DFT results

BaLa2In2Se7 [Pbam] by DFT (LDA) => cell volume 623.3 Å³, number of atoms in the cell 24
Hf3Zr3Rh4Cu2 [I4/mmm] by DFT-HSE06 => cell volume 415.4 Å³, number of formula units Z 2
TiB [P21/m] by r2SCAN+SOC => cell volume 42.32 Å³, number of atoms in the cell 4
β-BiI by PET-OMat-S+D3(BJ) (machine-learned potential) => cell volume 629.5 Å³, number of atoms in the cell 16
Cs3Ag4C16Cl7 [Pm] by r2SCAN+rVV10 => cell volume 526.2 Å³, number of formula units Z 1, volume per atom 17.54 Å³
hexagonal GaPt2 [P6_3/mmc] by DFT-HSE06 => cell volume (6 atoms) 89.79 Å³
δ-Gd2Si2O7 [Pnma] by DFT-r2SCAN => cell volume 582.1 Å³, number of formula units Z 4
wurtzite AlAs by GFN1-xTB (tight binding) => cell volume (4 atoms) 86.75 Å³